- Be15TlGe16P32 (P-4): r2SCAN cell volume V (Z = 1) 1140 Å³, volume per atom 17.81 Å³
- K3Ag2AuF6 (C2/m): HSE06 cell volume V 546.7 Å³, number of formula units Z 2
- CrTi2HfN4 (P2/m): PET-OMat-S (machine-learned potential) cell volume V (8 atoms) 79.93 Å³, volume per atom 9.991 Å³
- Sr3ZrSn2O9 (P4/mmm): PBEsol cell volume V (Z = 1) 205.0 Å³, volume per atom 13.67 Å³
- KZn2(BO3)Cl2 (R32): r2SCAN cell volume V (hexagonal axes, 27 atoms) 559.4 Å³
- ScCoBC (P4/nmm): r2SCAN cell volume V (8 atoms) 85.60 Å³
- K2NaAuTe2 (Ibam): PBE cell volume V (24 atoms) 945.4 Å³, volume per atom 39.39 Å³
- CoNi2Cu3 (Pm): PBEsol cell volume V (6 atoms) 64.90 Å³, volume per atom 10.82 Å³